BrClV in P63mc, no. 186 by r2SCAN+rVV10 -> E_form -1.52 eV per atom